formula & symmetry & system & theory & remark & result & experiment \\
\hline
CaSnO2S & P4mm & - & r2SCAN meta-GGA & signs depend on the cell's orientation & second-order nonlinear coefficient d$_{33}$ -14.3 pm/V; second-order nonlinear coefficient d$_{31}$ -6.13 pm/V & - \\
potassium cerium uranium selenide (K$_{3}$CeU$_{3}$Se$_{8}$) & R-3m & - & r2SCAN+rVV10 & - & mean atomic volume 31.9 Å^3/atom & - \\
HgTl5Te2 & I4/mcm & (103) surface & r2SCAN meta-GGA & perhaps lowered by a distortion & surface energy γ 0.22 J m-2 & - \\
TiSnO3 & P21/m & electrons & r2SCAN + SOC & - & Seebeck coefficient (1e+18 cm⁻³ doping, 600 K) -786 uV/K; Seebeck coefficient (1e+19 cm⁻³ doping, 600 K) -587 uV/K; Seebeck coefficient (1e+20 cm⁻³ doping, 600 K) -390 uV/K; Seebeck coefficient (1e+21 cm⁻³ doping, 600 K) -201 uV/K & - \\
AgGaSiSe$_{4}$ & I-4 & strontium incorporated on the silver sublattice, defect formation energy minimized over growth conditions & r2SCAN+rVV10 with HSE06 band edges & - & energy of formation for net charge +1 with the electron chemical potential at the VBM 0.51 eV; energy of formation for net charge -1 with the electron chemical potential at the VBM 4.55 eV & - \\
K$_{3}$NpO$_{4}$(OH)$_{2}$ & Pccn & - & r2SCAN meta-GGA & - & elastic constant C$_{11}$ 67.8 GPa; elastic constant C$_{12}$ 24.3 GPa; elastic constant C$_{13}$ 16.7 GPa; elastic constant C$_{22}$ 74.8 GPa; elastic constant C$_{23}$ 19.2 GPa; elastic constant C$_{33}$ 60.7 GPa & - \\
Li4NpO5 & I4/m & - & r2SCAN+U & - & net magnetic moment μ 0.00 μ_B/atom & - \\
ordered Pd$_{2}$Sb$_{0.5}$As$_{0.5}$ & Cmc2$_{1}$ & - & r2SCAN meta-GGA & - & mean atomic volume 16.6 Å^3/atom & - \\
MnNiAl12 & Amm2 & - & r2SCAN meta-GGA & - & resistivity × MFP, worst axis 27.4 ×10⁻¹⁶ Ω m² & - \\
RbAlThS4 & P21/m & - & HSE06 hybrid DFT & - & computed energy gap 3.11 eV & - \\
I-AuBr & I41/amd & - & r2SCAN+rVV10 & - & enthalpy of formation -0.08 eV atom⁻¹ & AuBr (phase not stated): formation enthalpy = -14.2 kJ/mol, or -0.0736 eV/atom (298 K) \\
ZnInAsS & R3m & - & derived from G0W0 from HSE06 & - & G₀W₀ quasiparticle gap opening relative to HSE06 0.43 eV & - \\
thorium lead carbide (Th$_{2}$PbC) & R-3m & - & r2SCAN meta-GGA & - & Fermi-level density of states 0.50 per eV per atom & - \\
Na2Pt3Ga & R-3m & - & r2SCAN meta-GGA & - & Ga quadrupolar coupling magnitude 43.5 MHz; highest nuclear quadrupole resonance frequency of gallium 21.7 MHz & - \\
calcium nickel germanide (CaNiGe$_{3}$) & I4mm & - & r2SCAN meta-GGA & metallic, and in good metals electrons carry most of the heat & bulk-to-shear modulus ratio 2.24; longitudinal sound velocity 4.91 km s⁻¹; transverse acoustic velocity 2.60 km s⁻¹; Debye velocity 2.91 km s⁻¹; Θ$_{D}$ 330 K; κ$_{min}$ 0.82 W/m-K & - \\
Hg$_{2}$MgZn$_{3}$S$_{4}$Se$_{2}$ & Pm & - & r2SCAN meta-GGA & - & mean atomic volume 23.1 Å^3/atom & - \\
scandium niobium oxide (Sc$_{6}$NbO$_{12}$) & R-3 & - & r2SCAN meta-GGA & - & Sc RMS displacement per axis at 0 K 0.045 Å; Nb RMS displacement per axis at 0 K 0.039 Å; O RMS displacement per axis at 0 K 0.058 Å & - \\
Au(110)/InGaP$_{2}$(100) [zincblende (110)] contact & - & - & r2SCAN+rVV10 with HSE06 band edges & this method failed a lab check: a barrier's change between two metals on one substrate & electron injection barrier 1.02 eV; hole injection barrier 0.762 eV & - \\
germanium(II) sulfide & Imm2 & - & r2SCAN meta-GGA & signs depend on the cell's orientation & second-order nonlinear coefficient d$_{33}$ 50.3 pm/V; second-order nonlinear coefficient d$_{32}$ -9.89 pm/V; second-order nonlinear coefficient d$_{31}$ 5.65 pm/V & - \\
ZrSi$_{2}$O$_{6}$ & C2/c & native zirconium interstitial, defect formation energy minimized over growth conditions & r2SCAN with HSE06 band edges & - & energy of formation for net charge +4 with the electron chemical potential at the VBM -11.71 eV; energy of formation for net charge +3 with the electron chemical potential at the VBM -8.94 eV; energy of formation for net charge +2 with the electron chemical potential at the VBM -5.07 eV; energy of formation for net charge +1 with the electron chemical potential at the VBM -0.33 eV; energy of formation for net charge 0 with the electron chemical potential at the VBM 5.15 eV; energy of formation for net charge -1 with the electron chemical potential at the VBM 11.09 eV & - \\
P63/mmc NbSe2(0001) on P6/mmm NbB2(10-11) & - & - & r2SCAN+rVV10 & - & separation work 1.04 J m-2; closest atomic contact across the interface 2.24 Å; CPD 1.38 eV & - \\
silver nickel ruthenium fluoride (AgNiRuF$_{6}$) & P-31c & - & r2SCAN+U & - & net magnetic moment μ 0.33 μ_B/atom & - \\
Ti-Ta-Mn compound Ti$_{4}$TaMn$_{5}$ & P4/mmm & - & r2SCAN meta-GGA & - & T$_{C}$ 685 K; T$_{MF}$ 970 K; θ$_{CW}$ 938 K & - \\
C$_{6}$H$_{13}$NO$_{4}$ & P2/c & - & r2SCAN+rVV10 & - & conduction-band effective mass 2.80 m0 & - \\